When Y2Rh3Si (P63/mmc) is calculated with PBEsol+DMFT, the γ is 11.190 mJ/(mol K²). When Co3Fe2Ir7 (Cmmm, no. 65) is calculated with PBEsol+DMFT, the γ is 82.56 mJ/(mol K²). We ran r2SCAN+rVV10 on In2LaSe4Y (P2/m, no. 10) and found that its vibrational contribution to the entropy at 50 K is 72.8 J/(mol K), its vibrational contribution to the entropy at 100 K is 168.0 J/(mol K), its vibrational contribution to the entropy at 200 K is 292.0 J/(mol K), its vibrational contribution to the entropy at 298 K is 368.8 J/(mol K), its vibrational contribution to the entropy at 600 K is 506.4 J/(mol K) and its vibrational contribution to the entropy at 1000 K is 608.0 J/(mol K). When Co3CuPt3 (Cm, no. 8) (+2.25% shear strain between [001] and [010]) is calculated with PBEsol+DMFT, the γ is 126.14 mJ/(mol K²). We ran r2SCAN+U on Cr2O11P3 (C2/c, no. 15) and found that its isochoric heat capacity C_V at T = 50 K is 26 J/(mol K), its isochoric heat capacity C_V at T = 100 K is 85 J/(mol K), its isochoric heat capacity C_V at T = 200 K is 187 J/(mol K), its isochoric heat capacity C_V at T = 298 K is 251 J/(mol K), its isochoric heat capacity C_V at T = 600 K is 342 J/(mol K) and its isochoric heat capacity C_V at T = 1000 K is 376 J/(mol K). We ran PBEsol+DMFT on the (100) facet of CoNiP2Sr (I-4m2, no. 119) (5.7 Å film) and found that its γ is 9.160 mJ/(mol K²). When Ga4Pd2Y (Pnma, no. 62) is calculated with r²SCAN, the E above hull is 11 meV atom⁻¹, the cohesive energy is 4.09 eV/atom, the electronic density of states at the Fermi level N(E_F) is 0.33 per eV per atom, the bare electronic specific heat coefficient γ is 5.53 mJ/(mol K²) and the D_calc is 7.97 g/cm³. When P2Rh5Y (Immm, no. 71) is calculated with r²SCAN, the E above hull is 29 meV atom⁻¹, the cohesive energy is 5.68 eV/atom, the electronic density of states at the Fermi level N(E_F) is 0.55 per eV per atom, the bare electronic specific heat coefficient γ is 10.48 mJ/(mol K²) and the D_calc is 9.11 g/cm³.